NbScCa₂O₆ in I4/m, no. 87 was studied in CHGNet 0.3.0+D3(BJ) (machine-learned potential), where its cell volume V equals 249.7 Å³ and its number of formula units Z equals 2.
Within r2SCAN+rVV10, Al6As5N in P31m is found to have a cell volume V (12 atoms) of 240.1 Å³.
Within HSE06 hybrid DFT, Ta4WMo in P4/mmm is found to have a cell volume V of 103.0 Å³, a number of formula units Z of 1 and a volume per atom of 17.17 Å³.
VYO₃ in Pm3̄m, no. 221 was studied in PET-OMat-S (machine-learned potential) (remark: not the ground state), where its cell volume V (5 atoms) equals 58.86 Å³ and its volume per atom equals 11.77 Å³.
ZnKN in P6₃/mmc, no. 194 was studied in r2SCAN meta-GGA, where its cell volume V equals 98.46 Å³, its number of atoms in the cell equals 6 and its volume per atom equals 16.41 Å³.
Within HSE06 hybrid DFT, Zn₃CdSe₃Te in Imm2, no. 44 is found to have a cell volume V of 830.9 Å³ and a number of formula units Z of 4.
Within AM05, Al₅N₄P in Imm2, no. 44 is found to have a cell volume V (20 atoms) of 238.3 Å³ and a volume per atom of 11.92 Å³.
Within PET-OMAD-S+D3(BJ) (machine-learned potential), Zn₃Hg₃Te₂SSe₃ in P31m, no. 157 is found to have a cell volume V (12 atoms) of 308.6 Å³.
Within r2SCAN meta-GGA, NbTi₄N₄ in I4/m, no. 87 is found to have a cell volume V (18 atoms) of 191.7 Å³.
Within HSE06 hybrid DFT, MgFe2O3 in Immm (remark: doubtful: this method may have relaxed the cell to another structure than the given one) is found to have a cell volume V of 117.9 Å³ and a number of atoms in the cell of 12.
Al₄Cu₂Rh in Cmmm, no. 65 was studied in DFT (PBEsol), where its cell volume V (Z = 2) equals 199.9 Å³.
Within r2SCAN+U, NiLu₂BaO₅ in Pnma, no. 62 is found to have a cell volume V of 471.6 Å³ and a number of formula units Z of 4.